First-principles data

Compound & Symmetry & Theory & Remark & Total magnetic moment [μB per formula unit] \\
\hline
ScRhSi2 & Pnma & r2SCAN+rVV10 & - & 0.00 \\
Fe$_{3}$AuZn$_{2}$ & P$\bar{3}$m1, No. 164 & DFT (PBE) & another spin order may be lower & 7.22 \\
ZrCo$_{2}$In & Fm$\bar{3}$m, No. 225 & DFT-LDA & other calculations of this phase find no net moment & 0.55 \\
HgAl & P4/nmm, No. 129 & r2SCAN meta-GGA & - & 0.00 \\
Sc$_{4}$RhCo$_{2}$Hg & R$\bar{3}$m, No. 166 & HSE06 hybrid DFT & another spin order may be lower & 2.73 \\
K$_{3}$SrNb$_{2}$Mo$_{2}$O$_{12}$ & C2/c, No. 15 & r2SCAN meta-GGA & - & 0.00 \\
FePtNi2 & Pmmm & DFT (PBE) & another spin order may be lower & 4.44 \\
CrNi$_{5}$ & P4/mmm, No. 123 & mBEEF & another spin order may be lower & 3.51 \\
Nb4Co2B & Fd-3m & DFT (PBE) & another spin order may be lower & 1.65 \\
La$_{16}$Au$_{23}$Al$_{7}$SiI & P1, No. 1 & r2SCAN meta-GGA & - & 0.00 \\
KHg2(SO3)Cl3 & Cmc21 & HSE06+D3 & - & 0.00 \\
Eu$_{2}$HfZrO$_{6}$ & I4/m, No. 87 & DFT (PBE) & - & 14.0 \\
åkermanite-type Sr$_{2}$CoSi$_{2}$O$_{7}$ & - & r2SCAN+U & - & 0.00 \\
KAg$_{5}$Se & P4/nmm, No. 129 & r2SCAN+rVV10 & - & 0.00 \\
CrVO4-type TlPO$_{4}$ & - & DFT (PBEsol) & - & 0.00 \\
Zn$_{4}$Si$_{4}$Sb$_{3}$As$_{5}$ & P1, No. 1 & r2SCAN meta-GGA & - & 0.00 \\
RbFeSe$_{2}$ & C2/c, No. 15 & mTASK & - & 0.00 \\
Mn$_{5}$CuGe$_{2}$ & Amm2, No. 38 & DFT (PBEsol) & another spin order may be lower & 8.46 \\
Y$_{2}$CrMnO$_{6}$ & P$\bar{6}$m2, No. 187 & r2SCAN meta-GGA & another spin order may be lower & 7.0 \\
EuPd$_{2}$Bi$_{2}$ & P4/nmm, No. 129 & r2SCAN+rVV10 & - & 0.00 \\
YbOs2P2 & P21/m & r2SCAN meta-GGA & the magnetic order is undecided & 0.16 \\
DySI & Pmmn & rVV10 & not the ground state & 5.00 \\
FeNiPt$_{6}$ & I4/mmm, No. 139 & DFT (PBEsol) & another spin order may be lower & 5.77 \\
Cs$_{4}$CdSb$_{2}$ & P6$_{3}$/mmc, No. 194 & DFT (PBE) & - & 0.00 \\
CrTi$_{3}$ZrN$_{5}$ & I4mm, No. 107 & AM05 & another spin order may be lower & 2.41 \\
Sc$_{4}$Ga$_{3}$Si & Pmm2, No. 25 & r2SCAN meta-GGA & the magnetic order is undecided & 0.53 \\
Eu$_{2}$Sc$_{2}$O$_{5}$ & Ima2, No. 46 & r2SCAN meta-GGA & - & 14.00 \\
MnGa4Al & I4/mcm & r2SCAN meta-GGA & - & 0.00 \\
ZnRuO4 & P2/c & r2SCAN meta-GGA & - & 0.00 \\
rhodochrosite (manganese carbonate) & No. 167 & HSE06+D3 & D3 may have made this false; in its own antiferromagnetic order & 0.00 \\
Ag$_{2}$Cd$_{2}$P$_{3}$S$_{9}$ & R32, No. 155 & HSE06 hybrid DFT & - & 0.00 \\
Ti$_{3}$V$_{2}$N$_{5}$ & P6$_{3}$/mmc, No. 194 & r2SCAN meta-GGA & - & 0.00 \\